First-principles data

| Crystal | Space group | Method | Result | expt. |
|---|---|---|---|---|
| V2MoTe6 | C2/m, No. 12 | PBEsol+DMFT | Sommerfeld coefficient γ 6.759 mJ/(mol K²) | - |
| K6ZnP5 | Pmmn, No. 59 | r2SCAN+rVV10 | energy above hull (E_hull) 7 meV atom⁻¹; cohesion energy 2.63 eV per atom; electronic density of states at the Fermi level N(EF) 0.13 per eV per atom; unrenormalised electronic heat capacity coefficient 3.7 mJ/(mol K²); mass density 2.19 g cm⁻³ | - |
| Ca5(PO4)3Br | P63/m | r2SCAN meta-GGA | heat capacity Cv at 50 K 67 J/(mol K); heat capacity Cv at 100 K 176 J/(mol K); heat capacity Cv at 200 K 302 J/(mol K); heat capacity Cv at 298 K 370 J/(mol K); heat capacity Cv at 600 K 464 J/(mol K); heat capacity Cv at 1000 K 500 J/(mol K) | - |
| Sc4W2Zn3C3 | C2/c, No. 15 | r2SCAN meta-GGA | energy above hull (E_hull) 44 meV atom⁻¹; cohesion energy 5.40 eV per atom; electronic density of states at the Fermi level N(EF) 0.45 per eV per atom; unrenormalised electronic heat capacity coefficient 12.7 mJ/(mol K²); mass density 7.08 g cm⁻³; E_form (SOC) -0.446 eV per atom | - |
| CaNb4O11 | P6_322, No. 182 | r2SCAN meta-GGA | phonon entropy at 50 K 19 J/(mol K); phonon entropy at 100 K 72 J/(mol K); phonon entropy at 200 K 197 J/(mol K); phonon entropy at 298 K 306 J/(mol K); phonon entropy at 600 K 542 J/(mol K); phonon entropy at 1000 K 736 J/(mol K) | - |
| ScTiAl6 | P4/mmm, No. 123 | r2SCAN meta-GGA | energy above hull (E_hull) 16 meV atom⁻¹; cohesion energy 4.23 eV per atom; electronic density of states at the Fermi level N(EF) 0.35 per eV per atom; unrenormalised electronic heat capacity coefficient 6.56 mJ/(mol K²); mass density 3.25 g cm⁻³ | - |
| ordered Ba0.5Sr0.5Pt5 | Pmmm, No. 47 | r2SCAN meta-GGA | energy above hull (E_hull) 1 meV atom⁻¹; cohesion energy 5.64 eV per atom; electronic density of states at the Fermi level N(EF) 0.52 per eV per atom; unrenormalised electronic heat capacity coefficient 7.38 mJ/(mol K²); mass density 15.82 g cm⁻³; E_form (SOC) -0.553 eV per atom | - |
| MgIn(BO3)2 | R-3, No. 148 | r2SCAN meta-GGA | energy above hull (E_hull) 119 meV atom⁻¹; cohesion energy 5.66 eV per atom; electronic density of states at the Fermi level N(EF) 0.31 per eV per atom; unrenormalised electronic heat capacity coefficient 7.2 mJ/(mol K²); mass density 4.24 g cm⁻³ | - |
| CaV2Ir2 | I4/mmm, No. 139 | r2SCAN meta-GGA | energy above hull (E_hull) 42 meV atom⁻¹; cohesion energy 5.64 eV per atom; electronic density of states at the Fermi level N(EF) 0.57 per eV per atom; unrenormalised electronic heat capacity coefficient 6.75 mJ/(mol K²); mass density 9.61 g cm⁻³; E_form (SOC) -0.507 eV per atom | - |
| VWMn2 | P4/mmm, No. 123 | r2SCAN meta-GGA | energy above hull (E_hull) 157 meV atom⁻¹; cohesion energy 4.74 eV per atom; electronic density of states at the Fermi level N(EF) 0.77 per eV per atom; unrenormalised electronic heat capacity coefficient 7.28 mJ/(mol K²); mass density 10.66 g cm⁻³; E_form (SOC) 0.039 eV per atom | - |
| Ac2Mn2As2O3 | I4/mmm, No. 139 | r2SCAN meta-GGA | energy above hull (E_hull) 116 meV atom⁻¹; cohesion energy 5.26 eV per atom; electronic density of states at the Fermi level N(EF) 0.21 per eV per atom; unrenormalised electronic heat capacity coefficient 4.50 mJ/(mol K²); mass density 7.66 g cm⁻³; E_form (SOC) -2.176 eV per atom | - |
| Sc3Ag3VS8 | R-3m, No. 166 | PBEsol+DMFT | Sommerfeld coefficient γ 63.99 mJ/(mol K²) | - |
| B3 AlSb | - | a learned potential, harmonic, on a structure that the potential relaxed and DFT didn't | edge ratio ν_high/ν_low of the lowest-lying vibrational band gap predicted by an ML potential (1 for a gapless spectrum) 1.88; vibrational zero-point energy calculated with a machine learning force field 37.8 meV atom⁻¹; vibrational entropy at 298 K by a learned potential 63.8 J/(mol K) | standard entropy 64.9 J/(mol K) (cubic, 298 K) |
| C6H4Cl2N2NiO | P2/c, No. 13 | r2SCAN+rVV10 | heat capacity Cv at 50 K 37 J/(mol K); heat capacity Cv at 100 K 88 J/(mol K); heat capacity Cv at 200 K 146 J/(mol K); heat capacity Cv at 298 K 189 J/(mol K); heat capacity Cv at 600 K 280 J/(mol K); heat capacity Cv at 1000 K 334 J/(mol K) | - |
| HfCoGa | P-62m, No. 189 | r2SCAN meta-GGA | phonon entropy at 50 K 8.4 J/(mol K); phonon entropy at 100 K 31.8 J/(mol K); phonon entropy at 200 K 72.0 J/(mol K); phonon entropy at 298 K 99.6 J/(mol K); phonon entropy at 600 K 150.3 J/(mol K); phonon entropy at 1000 K 188.1 J/(mol K) | - |
| Y2Pd7Al12 | P-6, No. 174 | r2SCAN meta-GGA | energy above hull (E_hull) 31 meV atom⁻¹; cohesion energy 4.62 eV per atom; electronic density of states at the Fermi level N(EF) 0.20 per eV per atom; unrenormalised electronic heat capacity coefficient 10.1 mJ/(mol K²); mass density 5.93 g cm⁻³ | - |
| Ti6O | P-31m, No. 162 | r2SCAN meta-GGA | phonon entropy at 50 K 7.0 J/(mol K); phonon entropy at 100 K 38.5 J/(mol K); phonon entropy at 200 K 111.3 J/(mol K); phonon entropy at 298 K 168.0 J/(mol K); phonon entropy at 600 K 281.4 J/(mol K); phonon entropy at 1000 K 368.9 J/(mol K) | - |
| BaAu2SnSeS3 | P1 | r2SCAN+rVV10 | heat capacity Cv at 50 K 88.0 J/(mol K); heat capacity Cv at 100 K 134.4 J/(mol K); heat capacity Cv at 200 K 174.4 J/(mol K); heat capacity Cv at 298 K 187.2 J/(mol K); heat capacity Cv at 600 K 196.0 J/(mol K); heat capacity Cv at 1000 K 198.4 J/(mol K) | - |
| Ti3SnO | Cmcm, No. 63 | r2SCAN meta-GGA | energy above hull (E_hull) 59 meV atom⁻¹; cohesion energy 5.34 eV per atom; electronic density of states at the Fermi level N(EF) 0.69 per eV per atom; unrenormalised electronic heat capacity coefficient 8.15 mJ/(mol K²); mass density 6.24 g cm⁻³; E_form (SOC) -1.308 eV per atom | - |
| ScZrCo2Al | Imm2, No. 44 | r2SCAN meta-GGA | energy above hull (E_hull) 70 meV atom⁻¹; cohesion energy 4.93 eV per atom; electronic density of states at the Fermi level N(EF) 0.53 per eV per atom; unrenormalised electronic heat capacity coefficient 6.20 mJ/(mol K²); mass density 5.85 g cm⁻³ | - |
| InScTi2Ag2 | I4mm | PBEsol+DMFT | Sommerfeld coefficient γ 34.218 mJ/(mol K²) | - |
| Dy2Al | Pnma, No. 62 | r2SCAN meta-GGA | energy above hull (E_hull) 0.0 meV atom⁻¹; electronic density of states at the Fermi level N(EF) 0.75 per eV per atom; unrenormalised electronic heat capacity coefficient 5.28 mJ/(mol K²); mass density 7.47 g cm⁻³ | - |
| TiWN | P4/nmm, No. 129 | PBEsol+DMFT | Sommerfeld coefficient γ 4.362 mJ/(mol K²) | - |
| TiCl4 | P2_1/c, No. 14 | r2SCAN+rVV10 | phonon entropy at 50 K 40.0 J/(mol K); phonon entropy at 100 K 87.5 J/(mol K); phonon entropy at 200 K 151.0 J/(mol K); phonon entropy at 298 K 193.5 J/(mol K); phonon entropy at 600 K 275.5 J/(mol K); phonon entropy at 1000 K 338.0 J/(mol K) | - |